According to DFT (r2SCAN), La3O4 (space group C2/m) has a total spin moment per formula unit of 0.00 μB.

At the DFT (r2SCAN) level, NiRh3 (space group I4/mmm) shows a magnetic moment of 1.8 μB per formula unit.

At the DFT (r2SCAN) level, Mg7Zn10As2Te14 (space group Fmm2) shows a total magnetic moment per formula unit of 0.00 μB.

According to DFT (LDA), WVS3Te (space group P3m1) has a total magnetic moment per formula unit of 0.02 μB.